Calculated properties

MgRuO4 (space group I41/amd)
functional: DFT (r2SCAN)
unit cell volume: 292.0 Å³
number of formula units Z: 4

α-Rh2As
functional: SCAN
unit cell volume: 183.0 Å³
number of atoms in the cell: 12

Nb4Ge3 (space group I222)
functional: DFT (r2SCAN)
unit cell volume: 1872 Å³
number of formula units Z: 16

SrB2PbS6 (space group P-1)
functional: SevenNet-l3i5+D3(BJ) (machine-learned potential)
unit cell volume (Z = 1): 230.1 Å³

CsAuS2 (space group P4/mbm)
functional: DFT (r2SCAN)
unit cell volume: 236.6 Å³
number of formula units Z: 2

CuPt-ordered In2AsSb
functional: DFT-PBE
unit cell volume (hexagonal axes): 401.8 Å³
number of atoms in the cell: 12

K3LiGeO4 (space group P21/c)
functional: DFT (r2SCAN)
unit cell volume (Z = 8): 1148 Å³

CaMgO4 (space group P21/c)
functional: DFT-PBEsol
unit cell volume: 132.4 Å³
number of formula units Z: 2
volume per atom: 11.03 Å³

YBeO2F (space group C2221)
functional: DFT (r2SCAN)
unit cell volume: 215.6 Å³
number of formula units Z: 4

Al4O5 (space group Cmcm)
functional: DFT-PBE
unit cell volume (Z = 4): 356.7 Å³

ZrRu8 (space group I4/mmm)
functional: DFT (r2SCAN)
unit cell volume: 260.2 Å³
number of formula units Z: 2

Tl2SrCuBr5 (space group Cmc21)
functional: r²SCAN+rVV10
unit cell volume: 1111 Å³
number of atoms in the cell: 36

BaCaCuHgO4 (space group P4mm)
functional: DFT (r2SCAN)
unit cell volume (Z = 1): 134.7 Å³

SrCd2Br6 (space group C2/m)
functional: SevenNet-l3i5+D3(BJ) (machine-learned potential)
unit cell volume (18 atoms): 598.1 Å³

tetragonal MnV2O4 (space group I41/a)
functional: r²SCAN+U
unit cell volume: 310.5 Å³
number of atoms in the cell: 28

beta-Ag8SnSe6
functional: revPBE+D3
remark: it relaxed far from the starting structure
unit cell volume: 651.6 Å³
number of atoms in the cell: 30
volume per atom: 21.72 Å³